formula & symmetry & case & functional & remark & result \\
\hline
Sr$_2$AgAuSb$_2$ & #187 & - & r²SCAN+rVV10 & - & volume 27.9 Å³ per atom \\
Ta$_7$Pt & #139 & -0.5% uniaxial strain along [100] & GGA-PBEsol & - & lowest optical phonon at the zone centre (negative if imaginary) 104.5 cm⁻¹ \\
scandium oxyiodide & #12 & sheet, 2 layers & PET-OMat-S+D3(BJ) (machine-learned potential) & - & cleavage energy 0.27 J/m² \\
Ba2Mg2Bi2Sb & C2/m & - & r²SCAN+rVV10 & - & energy above hull 107 meV/atom; cohesive energy 3.12 eV/atom; density 5.79 g/cm³; formation energy with spin-orbit coupling -0.830 eV/atom \\
La$_3$Pd$_2$Zn$_4$ & #12 & - & r²SCAN & - & colour CIELAB (L*) 82; colour CIELAB (a*) 3; colour CIELAB (b*) 16; colour CIELAB (C*) 17 \\
Eu$_2$TmTaO$_6$ & #12 & - & HSE & 4f levels left out & theoretical least direct gap 1.95 eV \\
KMnTiS$_3$ & #2 & - & r²SCAN & - & energy above hull 56 meV/atom; cohesive energy 4.36 eV/atom; density 3.06 g/cm³ \\
VMn$_5$Si$_2$ & #166 & - & r²SCAN & - & permittivity at 633 nm (ε1) 20; permittivity at 633 nm (ε2) 23 \\
defect chalcopyrite HgIn2Te4 & I-4 & - & r²SCAN and r²SCAN+rVV10 & signs depend on the cell's orientation & electrons' part of the Pockels coefficient (r41) -6.16 pm/V; electrons' part of the Pockels coefficient (r63) -6.04 pm/V; electrons' part of the Pockels coefficient (r51) 0.88 pm/V; electrons' part of the Pockels coefficient (r13) 0.86 pm/V \\
GdCo3 & R-3m & - & r²SCAN & - & states at the Fermi level 0.78 per eV per atom \\
Y$_2$Mg$_{17}$ & #166 & (0001) slab, top layer Mg, then Y$_2$Mg$_6$ & r²SCAN & - & work function 3.72 eV \\
ZrMnRuRh & #216 & - & r²SCAN & - & absorption of a small sphere in water (400 to 700 nm) 11 μm²/μm³; absorption of a small sphere in water (700 to 1350 nm) 4.1 μm²/μm³ \\
columbite calcium metaniobate & - & - & r²SCAN & - & hole mass (along c) 2.1 m_e; hole mass (along b) 5.3 m_e; hole mass (along a) 6.2 m_e \\
VNi$_3$(112)/hexagonal BN(0001) interface & - & - & r²SCAN+rVV10 & this method failed a lab check: work of separation & work of separation 1.09 J/m² \\
hafnium oxysulfide & #198 & (210) slab, top layer O, then OS, from the bulk band edges & r²SCAN & - & surface ionization energy 6.86 eV \\
SrCaZn$_2$Bi$_4$ & #107 & - & r²SCAN+rVV10 & - & interband ε2 (3 eV) 22; interband ε2 (5 eV) 8.2 \\
Mn$_5$In & #65 & -2% uniaxial strain along [010] & r²SCAN & doubtful: it relaxed to a cell whose proportions differ from the given one's by over 8% & density of states within about 0.2 eV of the Fermi level 0.513 states/eV per atom; spin polarisation near the Fermi level -21.33 %; largest spin moment on one atom 4.121 μB; energy relative to the unstrained cell 0.802 meV/atom; uniaxial stress, positive in tension -0.827 GPa \\
Ba$_2$Ca$_2$Mg$_{15}$ & #166 & - & r²SCAN & - & shear modulus 19.3 GPa; Young's modulus 47.5 GPa; Poisson ratio 0.23; density 2.21 g/cm³; hydrostatic bulk modulus 29.3 GPa; universal anisotropy index 0.15 \\
ferroelectric lithium metaniobate & - & H$_{\mathrm{O}}$ & r²SCAN with HSE06 band edges & further charges may be stable & unpaired electrons (charge +1) 0.00; unpaired electrons (charge 0) 1 \\
Ga7AlAs8 & F-43m & (100) surface & r²SCAN+rVV10 & - & surface energy 1.11 J/m² \\
CaLaSn$_6$ & #123 & - & r²SCAN & - & states at the Fermi level per eV per atom of its element (Ca 3d) 0.21; states at the Fermi level per eV per atom of its element (La 5d) 0.43; states at the Fermi level per eV per atom of its element (La 4f) 0.18; states at the Fermi level per eV per atom of its element (Sn 5s) 0.068; states at the Fermi level per eV per atom of its element (Sn 5p) 0.36 \\
P42/mnm SnO2(101) on Pmn21 Te2SO7(110) & - & - & r²SCAN+rVV10 with HSE06 band edges & - & valence offset (film less substrate) -1.02 eV; conduction offset (film less substrate) -2.99 eV \\
AlSi$_5$B$_{23}$ & #1 & - & r²SCAN+rVV10 & - & energy above competing phases 19 meV/atom \\
ML SnSe supported on Ca$_2$N & - & - & r²SCAN+rVV10 & the sheet didn't stay whole & unrelaxed work of separation 2.348 J/m²; work function of the contact 3.616 eV; change of vacuum level on adding the sheet 0.561 eV \\
Cr$_5$S$_8$ & #12 & compare: elements & RPBE & - & volume in RPBE 17.98 Å³ per atom; formation energy in RPBE -0.638 eV per atom; largest moment on an atom in RPBE 2.50 μB \\
Cr$_2$Ir$_3$Cu & #123 & - & SevenNet-0 (machine-learned potential) & - & shear modulus (Hill average) 56.71 GPa; Young's modulus (Hill average) 157.4 GPa; elastic constant C11 359.9 GPa; elastic constant C12 187.1 GPa; elastic constant C13 216.3 GPa; elastic constant C33 225.1 GPa \\
BaB2S3O13 & Pnma & - & r²SCAN & - & quadrupole coupling size (B) 0.717 MHz; highest NQR line (B) 0.365 MHz \\
CdNpVO6 & C2/c & - & HSE & - & theoretical band gap 2.89 eV \\
Cu$_3$VTe$_3$Se & #160 & - & r²SCAN & - & largest Pockels coefficient 0.83 pm/V; largest n3r 25.1 pm/V; largest n3r over the permittivity along the field 2.44 pm/V \\
ordered Ba$_{0.8}$Sr$_{0.2}$ & #166 & - & r²SCAN & - & theoretical band gap 0.00 eV \\
MnRhCuSn & #216 & - & r²SCAN & - & states at the Fermi level per eV per atom of its element (Mn 3d) 0.39; states at the Fermi level per eV per atom of its element (Rh 4d) 0.51; states at the Fermi level per eV per atom of its element (Cu 3d) 0.12; states at the Fermi level per eV per atom of its element (Sn 5s) 0.053; states at the Fermi level per eV per atom of its element (Sn 5p) 0.43 \\
Zr3Co2Ru & P4/mmm & 99Ru Mössbauer spectrum & r²SCAN & - & isomer shift against Ru metal (Ru) 0.01 mm/s; quadrupole coupling (Ru) -0.02 mm/s; field gradient Vzz (Ru) -0.21 ×10²¹ V/m²; field gradient's asymmetry (Ru) 0.00 \\